V3RuRh2 (Cmmm) | DFT-r2SCAN | mean Bader charge (V) 1.07 e | mean Bader charge (Ru) -1.05 e | mean Bader charge (Rh) -1.08 e
rhombohedral LiBa2Pt (R3m) | r2SCAN+rVV10 | mean Bader charge (Li) 0.83 e | mean Bader charge (Ba) 0.72 e | mean Bader charge (Pt) -2.28 e
D0a TaNi3 | DFT-r2SCAN | mean Bader charge (Ta) 1.37 e | mean Bader charge (Ni) -0.46 e
monoclinic Ag5PdSe5 (C2/m) | DFT-r2SCAN | mean Bader charge (Ag) 0.36 e | mean Bader charge (Pd) 0.31 e | mean Bader charge (Se) -0.42 e
Mg30ZnAlO32 (P4/mmm) | DFT-r2SCAN | mean Bader charge (Mg) 1.74 e | mean Bader charge (Zn) 0.93 e | mean Bader charge (Al) 2.56 e | mean Bader charge (O) -1.74 e
cubic TiRh2Zn (Fm-3m) | DFT-r2SCAN | mean Bader charge (Ti) 1.55 e | mean Bader charge (Rh) -0.92 e | mean Bader charge (Zn) 0.28 e
TaNb2Au2 (I4/mmm) | DFT-r2SCAN | mean Bader charge (Ta) 0.12 e | mean Bader charge (Nb) 0.74 e | mean Bader charge (Au) -0.80 e
Ca3P2 (Ia-3) | r2SCAN+rVV10 | mean Bader charge (Ca) 1.43 e | mean Bader charge (P) -2.14 e
monoclinic AgRuF5 (C2/c) | DFT-r2SCAN | mean Bader charge (Ag) 0.90 e | mean Bader charge (Ru) 2.19 e | mean Bader charge (F) -0.62 e
Cu3Mn(PO4)4 (Pm) | r2SCAN+U | mean Bader charge (Cu) 1.47 e | mean Bader charge (Mn) 2.08 e | mean Bader charge (P) 3.86 e | mean Bader charge (O) -1.37 e
tetragonal MgSnGeBr6 (P42nm) | r2SCAN+rVV10 | mean Bader charge (Mg) 1.72 e | mean Bader charge (Sn) 1.23 e | mean Bader charge (Ge) 1.04 e | mean Bader charge (Br) -0.66 e
monoclinic CuCd2InSe4 (Cm) | r2SCAN+rVV10 | mean Bader charge (Cu) 0.43 e | mean Bader charge (Cd) 0.78 e | mean Bader charge (In) 1.12 e | mean Bader charge (Se) -0.78 e
BaHfCuAs3 (Cmcm) | DFT-r2SCAN | mean Bader charge (Ba) 1.35 e | mean Bader charge (Hf) 1.86 e | mean Bader charge (Cu) 0.04 e | mean Bader charge (As) -1.08 e
triclinic Pd5Ag2Au4 (P-1) | DFT-r2SCAN | mean Bader charge (Pd) 0.02 e | mean Bader charge (Ag) 0.23 e | mean Bader charge (Au) -0.14 e
SrAuScS3 (P21/m) | DFT-r2SCAN | mean Bader charge (Sr) 1.54 e | mean Bader charge (Au) -0.01 e | mean Bader charge (Sc) 1.88 e | mean Bader charge (S) -1.14 e
tetragonal Y2Pd2Bi (P4/mbm) | DFT-r2SCAN | mean Bader charge (Y) 1.70 e | mean Bader charge (Pd) -1.33 e | mean Bader charge (Bi) -0.73 e
rhombohedral Cs2Mn(CO3)2 (R-3m) | r2SCAN+U | mean Bader charge (Cs) 0.87 e | mean Bader charge (Mn) 1.65 e | mean Bader charge (C) 2.33 e | mean Bader charge (O) -1.34 e
hexagonal Ta6FeAs2 (P-62m) | DFT-r2SCAN | mean Bader charge (Ta) 0.73 e | mean Bader charge (Fe) -1.34 e | mean Bader charge (As) -1.52 e
triclinic C30H28S2 (P-1) | r2SCAN+rVV10 | mean Bader charge (C) -0.04 e | mean Bader charge (H) 0.03 e | mean Bader charge (S) 0.28 e
monoclinic Ta2V4Ga3C3 (C2/c) | DFT-r2SCAN | mean Bader charge (Ta) 1.43 e | mean Bader charge (V) 1.20 e | mean Bader charge (Ga) -0.68 e | mean Bader charge (C) -1.88 e
tetragonal RhPt2Zn5 (I4/mmm) | DFT-r2SCAN | mean Bader charge (Rh) -0.69 e | mean Bader charge (Pt) -0.67 e | mean Bader charge (Zn) 0.41 e
orthorhombic Rb2NiMnSe4 (Fddd) | r2SCAN+rVV10 | mean Bader charge (Rb) 0.81 e | mean Bader charge (Ni) 0.49 e | mean Bader charge (Mn) 1.03 e | mean Bader charge (Se) -0.79 e
monoclinic Y6As2P3Te (C2/m) | DFT-r2SCAN | mean Bader charge (Y) 1.82 e | mean Bader charge (As) -1.86 e | mean Bader charge (P) -1.94 e | mean Bader charge (Te) -1.39 e
CsKPtP2 (Cmcm) | r2SCAN+rVV10 | mean Bader charge (Cs) 0.74 e | mean Bader charge (K) 0.78 e | mean Bader charge (Pt) -0.44 e | mean Bader charge (P) -0.54 e
orthorhombic Ba2SrPt (Pnna) | DFT-r2SCAN | mean Bader charge (Ba) 0.81 e | mean Bader charge (Sr) 0.57 e | mean Bader charge (Pt) -2.20 e
KNd3Te8 (P21/c) | r2SCAN+rVV10 | mean Bader charge (K) 0.80 e | mean Bader charge (Nd) 1.71 e | mean Bader charge (Te) -0.74 e
tetragonal FrMoF4 (P4/mbm) | r2SCAN+U | mean Bader charge (Fr) 0.95 e | mean Bader charge (Mo) 2.19 e | mean Bader charge (F) -0.78 e
trigonal Sc3AgZn8 (P3m1) | DFT-r2SCAN | mean Bader charge (Sc) 1.47 e | mean Bader charge (Ag) -0.44 e | mean Bader charge (Zn) -0.50 e
CaMg7Ni5 (Imm2) | DFT-r2SCAN | mean Bader charge (Ca) 1.27 e | mean Bader charge (Mg) 1.34 e | mean Bader charge (Ni) -2.14 e
rhombohedral PaOSeCl (R3m) | r2SCAN+rVV10 | mean Bader charge (Pa) 2.60 e | mean Bader charge (O) -1.19 e | mean Bader charge (Se) -0.77 e | mean Bader charge (Cl) -0.64 e
RbBaAg2Te4 (I4mm) | r2SCAN+rVV10 | mean Bader charge (Rb) 0.78 e | mean Bader charge (Ag) 0.11 e | mean Bader charge (Ba) 1.34 e | mean Bader charge (Te) -0.59 e
monoclinic NaSmP2S6 (P21/c) | DFT-r2SCAN | mean Bader charge (Na) 0.89 e | mean Bader charge (Sm) 2.00 e | mean Bader charge (P) 1.40 e | mean Bader charge (S) -0.95 e